Calculated properties

With PBEsol, we obtain for beta-BMn a current weighted mean free path at 300 K of 5.9 nm and a currents spin polarisation towards the majority of -53 %.
Calculations on tetragonal Fe₈Ni (space group I4/mmm, No. 139) with PBEsol yield a current weighted mean free path at 300 K of 12 nm and a currents spin polarisation towards the majority of 76 %.
Calculations on EuGe3 (space group P63/mmc) with PBEsol yield a current weighted mean free path at 300 K of 4.3 nm and a size of the currents spin polarisation of 0.0 %.